Calculated properties

| compound | symmetry | case | theory | computed band gap E_g [eV] |
|---|---|---|---|---|
| AuCuSi | F-43m | (110) surface, 6.1 Å film | DFT (PBEsol) | 0.00 |
| Cs2NaLuAt6 | #225 | - | HSE06 hybrid DFT | 3.43 |
| Li8Sb2Te | #139 | - | r2SCAN meta-GGA | 1.37 |
| Sc2MgAu | P4/mmm | - | r2SCAN meta-GGA | 0.00 |